{"formula": "Cu2Sb-type manganese aluminum germanide", "sg": "P4/nmm", "case": "T = 600 K", "xc": "r²SCAN", "phonon frequency below which 50% of the heat is carried [cm⁻¹]": 81, "phonon frequency below which 90% of the heat is carried [cm⁻¹]": 209}